Computed values

InSe(0001) (P-6m2)/Al2TiO5(010) heterojunction / r2SCAN+rVV10 with HSE06 band edges / hole barrier from the film into the substrate 3.40 eV / electron barrier from the substrate into the film -0.22 eV